At the r2SCAN+rVV10 level, C18H15Br2Sb in Fdd2, orthorhombic shows an electric field gradient V_zz at Sb of 37.1 ×10²¹ V/m², an EFG asymmetry (Sb) of 0.10, a Sb NQCC (absolute value) of 487 MHz, a max. NQR freq. (Sb) of 146 MHz, an electric field gradient V_zz at Br of 35.3 ×10²¹ V/m² and an EFG asymmetry (Br) of 0.02.

According to r2SCAN, BaAuSeF in Cmme has an electric field gradient V_zz at F of -0.191 ×10²¹ V/m² and an EFG asymmetry (F) of 0.41.

At the r2SCAN+U+rVV10 level, CsAgMnCl6 in P312, trigonal shows an electric field gradient V_zz at Cs of -6.88 ×10²¹ V/m², an EFG asymmetry (Cs) of 0.00, a Cs NQCC (absolute value) of 0.571 MHz, a max. NQR freq. (Cs) of 0.122 MHz, an electric field gradient V_zz at Ag of 1.51 ×10²¹ V/m² and an EFG asymmetry (Ag) of 0.00.

At the r2SCAN level, Sc3NiPt2Sn3 in P-62m shows an electric field gradient V_zz at Sc of -2.08 ×10²¹ V/m², an EFG asymmetry (Sc) of 0.97, a Sc NQCC (absolute value) of 11.1 MHz, a max. NQR freq. (Sc) of 2.13 MHz, an electric field gradient V_zz at Ni of 3.03 ×10²¹ V/m² and an EFG asymmetry (Ni) of 0.00.

At the r2SCAN+rVV10 level, KCdZnBr5 in C2/c, monoclinic shows an electric field gradient V_zz at Zn of -1.12 ×10²¹ V/m², an EFG asymmetry (Zn) of 0.44, a Zn NQCC (absolute value) of 3.30 MHz and a max. NQR freq. (Zn) of 0.955 MHz.

At the r2SCAN+U level, LiTlNpCl6 in P-31c shows an electric field gradient V_zz at Li of -0.009 ×10²¹ V/m², an EFG asymmetry (Li) of 0.00, a Li NQCC (absolute value) of 0.0088 MHz, a max. NQR freq. (Li) of 0.0044 MHz, an electric field gradient V_zz at Tl of -4.01 ×10²¹ V/m² and an EFG asymmetry (Tl) of 0.00.

According to r2SCAN, CaAu2 in P6/mmm, hexagonal has an electric field gradient V_zz at Ca of 0.17 ×10²¹ V/m², an EFG asymmetry (Ca) of 0.00, a Ca NQCC (absolute value) of 0.163 MHz and a max. NQR freq. (Ca) of 0.035 MHz.

At the r2SCAN+rVV10 level, KPt2Se3 in R-3m shows an electric field gradient V_zz at K of -1.66 ×10²¹ V/m², an EFG asymmetry (K) of 0.00, a K NQCC (absolute value) of 2.42 MHz, a max. NQR freq. (K) of 1.21 MHz, an electric field gradient V_zz at Se of -11.1 ×10²¹ V/m² and an EFG asymmetry (Se) of 0.31.

At the r2SCAN level, Sc6Ni16Si7 G-phase shows an electric field gradient V_zz at Sc of 2.73 ×10²¹ V/m², an EFG asymmetry (Sc) of 0.00, a Sc NQCC (absolute value) of 14.5 MHz and a max. NQR freq. (Sc) of 3.11 MHz.

According to r2SCAN+U, K3CaPu2O9 in Cm, monoclinic has an electric field gradient V_zz at Ca of -0.37 ×10²¹ V/m², an EFG asymmetry (Ca) of 0.38, a Ca NQCC (absolute value) of 0.361 MHz and a max. NQR freq. (Ca) of 0.076 MHz.

According to r2SCAN+U, Cd(VO)2(PO4)2 in P21/c has an electric field gradient V_zz at Cd of -3.97 ×10²¹ V/m² and an EFG asymmetry (Cd) of 0.52.

At the r2SCAN level, RuTeSe in P2_1/c, monoclinic shows an electric field gradient V_zz at Ru of -4.09 ×10²¹ V/m², an EFG asymmetry (Ru) of 0.85, a Ru NQCC (absolute value) of 45.5 MHz, a max. NQR freq. (Ru) of 12.3 MHz, an electric field gradient V_zz at Te of 43.4 ×10²¹ V/m² and an EFG asymmetry (Te) of 0.30.